Task: estimate the vdW-DF3-opt1 result for CsGeP (space group P3m1).
Answer: formation energy from the elements -0.32 eV/atom

Q: What does r²SCAN+rVV10 give for Ba$_{2}$Bi$_{2}$Sc (space group Ibam)?
A: The formation energy from the elements is -1.01 eV/atom.

Q: What does r2SCAN give for La2Mg6Ag (space group C2/m)?
A: The formation energy from the elements is -0.13 eV/atom.

Task: estimate the r2SCAN result for NaO$_{4}$SiY (space group Pnma).
Answer: formation energy from the elements -3.22 eV/atom

Task: estimate the r2SCAN result for AcNbO$_{4}$ (space group P2$_{1}$/c).
Answer: formation energy from the elements -3.37 eV/atom

Q: What does r2SCAN give for Au$_{6}$Hf$_{11}$N$_{6}$ (space group Pmmn)?
A: The formation energy from the elements is -1.26 eV/atom.

Task: estimate the r2SCAN result for Co$_{5}$Mo$_{6}$Si$_{7}$ (space group Ama2).
Answer: formation energy from the elements -0.41 eV/atom

Q: What does r2SCAN give for YRhAgIn (space group F-43m)?
A: The formation energy from the elements is -0.52 eV/atom.

Q: What does r²SCAN+rVV10 give for KPdPS4 (space group P42/mnm)?
A: The formation energy from the elements is -0.72 eV/atom.

Task: estimate the r2SCAN result for Au$_{4}$Ga$_{3}$ (space group I4/mmm).
Answer: formation energy from the elements -0.14 eV/atom

Task: estimate the r2SCAN result for Co$_{3}$Ge$_{2}$Mn (space group P$\bar{3}$m1) (no spin).
Answer: formation energy from the elements 0.21 eV/atom

Task: estimate the r2SCAN result for BiLa$_{2}$Pd$_{4}$Sb$_{3}$ (space group P$\bar{4}$m2).
Answer: formation energy from the elements -0.90 eV/atom

Q: What does r2SCAN give for Na2LiMnH6 (space group Fm-3m)?
A: The formation energy from the elements is -0.24 eV/atom.

Q: What does r2SCAN give for CGeNbTi (space group P$\bar{6}$m2)?
A: The formation energy from the elements is -0.74 eV/atom.

Q: What does r²SCAN+rVV10 give for AuSbSe (space group Pca2$_{1}$)?
A: The formation energy from the elements is -0.14 eV/atom.

Q: What does PBEsol give for Cd$_{3}$PbSe$_{4}$ (space group Cm)?
A: The formation energy from the elements is -0.48 eV/atom.

Task: estimate the r2SCAN result for CrN$_{2}$Sr (space group Cmce).
Answer: formation energy from the elements -0.94 eV/atom

Task: estimate the r2SCAN result for Au$_{2}$IrO$_{5}$Pt$_{2}$ (space group Pmn2$_{1}$).
Answer: formation energy from the elements -0.50 eV/atom

Task: estimate the optB86b-vdW result for Fe2Co (space group Fd-3m).
Answer: formation energy from the elements 0.21 eV/atom

Q: What does MACE-MPA-0 (machine-learned potential) give for C$_{6}$Li$_{2}$N$_{6}$RuZn (space group Fm$\bar{3}$m)?
A: The formation energy from the elements is 0.06 eV/atom.

Task: estimate the MACE-MPA-0 (machine-learned potential) result for Br$_{6}$CaNa$_{2}$Sn (space group R3).
Answer: formation energy from the elements -1.63 eV/atom

Task: estimate the HSE06 result for PtRh$_{3}$ (space group Pmm2).
Answer: formation energy from the elements 0.11 eV/atom

Task: estimate the r2SCAN result for Au$_{4}$NiPdSn$_{8}$ (space group C2/m).
Answer: formation energy from the elements -0.14 eV/atom

Task: estimate the HSE06 result for AsCu$_{2}$PPt$_{2}$S$_{4}$ (space group Cm).
Answer: formation energy from the elements -0.53 eV/atom

Q: What does PBEsol give for CuLaLiPd (space group R3m)?
A: The formation energy from the elements is -0.35 eV/atom.

Q: What does PET-OMat-S (machine-learned potential) give for Co$_{8}$Ni$_{4}$TaTi$_{2}$W (space group Fmm2)?
A: The formation energy from the elements is -0.25 eV/atom.

Task: estimate the r2SCAN result for Ni19Ge12 (space group C2).
Answer: formation energy from the elements -0.27 eV/atom

Task: estimate the RPBE result for C40 CrSi$_{2}$.
Answer: formation energy from the elements -0.31 eV/atom
In experiments on it, the formation enthalpy is -23 kcal/mol (298 K).

Q: What does mBEEF give for Se$_{2}$SnTe$_{2}$Zn$_{3}$ (space group P4/mmm) (remark: doubtful: it includes the strain energy of another functional's geometry)?
A: The formation energy from the elements is -0.17 eV/atom.

Q: What does r²SCAN+rVV10 give for Al$_{2}$RaSe$_{4}$ (space group I422)?
A: The formation energy from the elements is -1.49 eV/atom.

Task: estimate the r2SCAN result for BaNiGe (space group Pnma).
Answer: formation energy from the elements -0.55 eV/atom

Q: What does r2SCAN give for GdAgW2O8 (space group C2/m)?
A: The formation energy from the elements is -2.45 eV/atom.